{"formula": "CuPt2Rh", "sg": "P4/mmm, No. 123", "xc": "r2SCAN", "bare intraband plasma frequency ħω_p [eV]": 6.42, "smallest principal value of unscreened ħω_p [eV]": 6.24, "lowest plasmon excitation energy [eV]": 22.18, "LSPR quality factor −ε′/ε″ (λ = 633 nm)": 0.88, "solar energy absorption of an opaque layer [%]": 22, "visible light transmission (VLT) through a 10 nm film [%]": 17}
{"formula": "Au3Mg", "sg": "I4/mmm, No. 139", "xc": "r2SCAN", "bare intraband plasma frequency ħω_p [eV]": 6.83, "smallest principal value of unscreened ħω_p [eV]": 5.66, "LSPR quality factor −ε′/ε″ (λ = 633 nm)": 1.7, "solar energy absorption of an opaque layer [%]": 22, "visible light transmission (VLT) through a 10 nm film [%]": 38, "spectral width of the hyperbolic regime [eV]": 0.00}
{"formula": "Zn2Ag5Ca4", "sg": "P2/m, No. 10", "xc": "r2SCAN", "bare intraband plasma frequency ħω_p [eV]": 4.79, "smallest principal value of unscreened ħω_p [eV]": 4.22, "lowest plasmon excitation energy [eV]": 9.48, "LSPR quality factor −ε′/ε″ (λ = 633 nm)": 1.1, "solar energy absorption of an opaque layer [%]": 26, "visible light transmission (VLT) through a 10 nm film [%]": 40}
{"formula": "Ga3IrBa", "sg": "Imma, No. 74", "xc": "r2SCAN", "bare intraband plasma frequency ħω_p [eV]": 1.88, "smallest principal value of unscreened ħω_p [eV]": 1.82, "lowest plasmon excitation energy [eV]": 12.40, "solar energy absorption of an opaque layer [%]": 49, "visible light transmission (VLT) through a 10 nm film [%]": 21, "spectral width of the hyperbolic regime [eV]": 0.00}
{"formula": "Ta2NbIr", "sg": "P42/mmc", "xc": "r2SCAN", "bare intraband plasma frequency ħω_p [eV]": 3.97, "lowest plasmon excitation energy [eV]": 23.05, "solar energy absorption of an opaque layer [%]": 36, "visible light transmission (VLT) through a 10 nm film [%]": 11, "spectral width of the hyperbolic regime [eV]": 0.00, "average interband ε₂ between 800 and 2500 nm": 56}
{"formula": "Sc6AsTe3Se2", "sg": "C2/m, No. 12", "xc": "r2SCAN", "bare intraband plasma frequency ħω_p [eV]": 2.81, "smallest principal value of unscreened ħω_p [eV]": 1.89, "lowest plasmon excitation energy [eV]": 17.30, "solar energy absorption of an opaque layer [%]": 57, "visible light transmission (VLT) through a 10 nm film [%]": 59, "spectral width of the hyperbolic regime [eV]": 0.54}
{"formula": "InPd12Y3", "sg": "P4/mmm, No. 123", "xc": "r2SCAN", "bare intraband plasma frequency ħω_p [eV]": 3.71, "smallest principal value of unscreened ħω_p [eV]": 3.19, "lowest plasmon excitation energy [eV]": 9.41, "solar energy absorption of an opaque layer [%]": 47, "visible light transmission (VLT) through a 10 nm film [%]": 19, "spectral width of the hyperbolic regime [eV]": 0.00}
{"formula": "CuNi3", "sg": "Cmmm, No. 65", "xc": "r2SCAN", "bare intraband plasma frequency ħω_p [eV]": 6.91, "smallest principal value of unscreened ħω_p [eV]": 6.29, "lowest plasmon excitation energy [eV]": 4.91, "width of the transparent window on the high-energy side of the plasmon [eV]": 0.00, "LSPR quality factor −ε′/ε″ (λ = 633 nm)": 0.69, "solar energy absorption of an opaque layer [%]": 27}
{"formula": "Rh3Co3V2", "sg": "Pmmm, No. 47", "xc": "r2SCAN", "bare intraband plasma frequency ħω_p [eV]": 4.08, "smallest principal value of unscreened ħω_p [eV]": 3.82, "lowest plasmon excitation energy [eV]": 10.71, "LSPR quality factor −ε′/ε″ (λ = 633 nm)": 0.07, "solar energy absorption of an opaque layer [%]": 33, "visible light transmission (VLT) through a 10 nm film [%]": 8}
{"formula": "SrIn5Al", "sg": "P4/mmm", "xc": "r2SCAN", "bare intraband plasma frequency ħω_p [eV]": 6.33, "smallest principal value of unscreened ħω_p [eV]": 6.12, "lowest plasmon excitation energy [eV]": 11.30, "LSPR quality factor −ε′/ε″ (λ = 633 nm)": 1.2, "solar energy absorption of an opaque layer [%]": 21, "visible light transmission (VLT) through a 10 nm film [%]": 23}
{"formula": "Fe2CrV5", "sg": "I4/mmm, No. 139", "xc": "r2SCAN", "bare intraband plasma frequency ħω_p [eV]": 4.66, "smallest principal value of unscreened ħω_p [eV]": 4.53, "lowest plasmon excitation energy [eV]": 10.83, "solar energy absorption of an opaque layer [%]": 40, "visible light transmission (VLT) through a 10 nm film [%]": 14, "spectral width of the hyperbolic regime [eV]": 0.00}
{"formula": "InPtRh", "sg": "P63/mmc, No. 194", "xc": "r2SCAN", "bare intraband plasma frequency ħω_p [eV]": 3.98, "smallest principal value of unscreened ħω_p [eV]": 3.25, "lowest plasmon excitation energy [eV]": 11.85, "LSPR quality factor −ε′/ε″ (λ = 633 nm)": 0.21, "solar energy absorption of an opaque layer [%]": 40, "visible light transmission (VLT) through a 10 nm film [%]": 26}